First-principles data

compound  symmetry  functional  result
EuCuSb  P63/mmc  r2SCAN  site moments (Eu) 6.88 μB; site moments (Sb) -0.04 μB
CuZnCr₄S₈  F4̄3m  r2SCAN  site moments (Cu) -0.20 μB; site moments (Cr) 2.73 μB